tetragonal HfCuSi (I4/mmm, #139) by r2SCAN meta-GGA => bulk modulus 160 GPa
orthorhombic Zr2Nb2AlGa (Imma, #74) by r2SCAN meta-GGA => formation energy -0.42 eV/atom
triclinic Yb2CdO2(SO4) (P-1, #2) by r2SCAN meta-GGA => plasma frequency 0.25 eV, rms Fermi velocity 0.19 ×10⁵ m/s, resistivity times mean free path 168 ×10⁻¹⁶ Ω m², lowest plasma frequency 0.16 eV, highest plasma frequency 0.37 eV, resistivity times mean free path along best axis 89.8 ×10⁻¹⁶ Ω m²
Fm-3m NaCl(100) covered by R-3 Ba2BiSbO6(01-12) by r2SCAN+rVV10 => shortest distance across 2.30 Å
rhombohedral TiNbC (R3m, #160) by GGA-PBEsol => volume 13.3 Å³/atom
RbGeP (R3m) by r2SCAN meta-GGA (remark: without LO-TO splitting) => highest zone-center phonon 353 cm-1
Sn(100) in contact with rhombohedral trifluoride-type AlF3(01−12) by r2SCAN+rVV10 with HSE06 band edges => electron barrier 1.41 eV
orthorhombic K4Nb2OS10 (Pca21, #29) by r2SCAN+rVV10 => electron effective mass 3.70 m_e